According to revTPSS, Tl3SbBr6 (Fm-3m, #225) has a cell volume (40 atoms) of 1612 Å³. According to rVV10, SnPtS3Se (Cm, #8) has a unit cell volume (Z = 2) of 271.9 Å³. At the r2SCAN+rVV10 level, BiRhRuO6 (Pc, #7) shows a unit-cell volume (72 atoms) of 828.0 Å³ and a volume per atom of 11.50 Å³. According to r2SCANh, Bi3GaSi6O18 (P3, #143) has a cell volume (28 atoms) of 383.9 Å³ and a volume per atom of 13.71 Å³. According to PBEsol, TiGeSiN4 (Pm, #6) has a conventional cell volume of 170.2 Å³, a number of formula units Z of 2 and a volume per atom of 12.16 Å³. At the MACE-MPA-0 (machine-learned potential) level, ZrAgCu (P-6m2) shows a conventional cell volume (3 atoms) of 52.15 Å³. According to r2SCAN+D4, scandium carbodiimide (C2/m, #12) has a cell volume V of 293.5 Å³, a number of formula units Z of 2 and a volume per atom of 13.34 Å³. At the r2SCAN level, GeSi2O6 (I-42m, #121) shows a unit cell volume (Z = 4) of 684.0 Å³ and a volume per atom of 19.00 Å³. According to HSE06, PZT 75/25 (P21, #4) has a unit cell volume (40 atoms) of 566.8 Å³. According to r2SCAN, wolframite-type magnesium tungstate (P2/c, #13) has a volume of the unit cell (Z = 2) of 131.3 Å³. At the PET-OMat-S (machine-learned potential) level, Co3AgCu4In4 (P3m1, #156) shows a cell volume V (12 atoms) of 183.0 Å³. At the r2SCAN level, Cu2PbSe2Te (Imm2, #44) shows a unit-cell volume of 311.7 Å³ and a number of formula units Z of 2. According to r2SCAN, Mg2IrB2 (Immm, #71) has a unit cell volume of 120.5 Å³ and a number of atoms in the cell of 10. At the r2SCAN level, TiVW (P3m1, #156) shows a unit cell volume (Z = 1) of 46.14 Å³ and a volume per atom of 15.38 Å³. According to SCAN, SrAlSn (P-6m2, #187) has a cell volume V (Z = 1) of 87.34 Å³. According to LDA, GaMoO4F (P4/nmm, #129) has a unit cell volume (Z = 2) of 179.3 Å³. At the r2SCAN+rVV10 level, ThPoO (P4/nmm, #129) shows a volume of the conventional unit cell of 149.4 Å³, a number of atoms in the cell of 6 and a volume per atom of 24.90 Å³. According to LDA, In5N2As3 (C2) has a volume of the conventional unit cell (20 atoms) of 435.0 Å³. According to PET-OMat-S (machine-learned potential), Re3Pt12Cu (P4/mmm) has a cell volume of 244.6 Å³ and a number of atoms in the cell of 16. At the PBEsol level, niobium phosphide (P-6m2, #187) shows a unit-cell volume of 31.15 Å³ and a number of formula units Z of 1. At the LDA level, NaIO3 (R3c) shows a cell volume (hexagonal axes) of 426.7 Å³, a number of formula units Z of 6 and a volume per atom of 14.22 Å³. According to PET-OMat-S+D3(BJ) (machine-learned potential), β-gallium(II) sulfide has a unit-cell volume of 170.6 Å³ and a number of atoms in the cell of 8. At the PBEsol level, GeSiO4 (P321, #150) shows a unit-cell volume of 202.5 Å³, a number of formula units Z of 2 and a volume per atom of 16.88 Å³. At the PET-MAD-S 1.6 (machine-learned potential) level, Al2AsSb (P3m1) shows a unit cell volume (4 atoms) of 104.8 Å³ and a volume per atom of 26.19 Å³.